Simulation summary

CuP10 [P-1], P vacancy, site 2i at 0.17 0.13 0.01, in the growth that favours it most | r²SCAN+rVV10 with HSE06 band edges | defect formation energy at mid-gap: 1.71 eV
RbMg4Sb3 [P4/mmm], +0.5% uniaxial strain along [001] | r2SCAN meta-GGA | average volume per atom: 31.5 Å3/atom
ZnScIrPt [F-43m] | DFT (PBEsol) | electronic DOS in a window of about ±0.2 eV centered on the Fermi energy: 0.319 states/eV per atom | average Fermi velocity: 4.176 10⁵ m/s | elastic modulus C11: 182.2 GPa | elastic modulus C12: 191.1 GPa | elastic modulus C44: 101.3 GPa | unscreened plasma energy averaged over polarisation directions: 3.681 eV
ordered ZnTe0.5S0.5(110) [No. 122] | r²SCAN+rVV10 | surface IP: 5.83 eV
Mn2SiB2 [No. 65] | r2SCAN meta-GGA | intensity reflection coefficient at 450 nm: 45 % | intensity reflection coefficient at 550 nm: 51 % | intensity reflection coefficient at 633 nm: 52 % | intensity reflection coefficient at 650 nm: 52 %
NaC3H2O3N3·H2O [No. 2] | r²SCAN+rVV10 | average electron effective mass: 6.50 mₑ
IrTa(PO4)3 [P1] | r2SCAN meta-GGA | elastic constant C24: 6.1 GPa | elastic constant C25: 1.8 GPa | elastic constant C26: 0.1 GPa | elastic constant C34: 0.9 GPa | elastic constant C35: 0.6 GPa | elastic constant C36: -1.1 GPa
RhIrPt14 [No. 38] | r2SCAN meta-GGA | magnetisation μ0M: 0.25 T | spin polarization at the Fermi level: 2 %
Sc2SiO5(100) [No. 2] | r2SCAN meta-GGA | surface energy: 1.08 J/m^2
CuAs2O6 [No. 12] | HSE06 hybrid DFT | electronic contribution to the dielectric constant: 3.92 | refr. index: 1.98 | optical anisotropy Δn: 0.168 | reflectance R (hν < Eg): 0.108 | electronic dipole polarizability: 10.5 Å³ per formula unit
SrHf15O31 [No. 1] | r2SCAN meta-GGA | ΔEf: -3.72 eV per atom
La4PtO8 [No. 65] | PET-OMat-S (machine-learned potential) | average volume per atom: 14.7 Å3/atom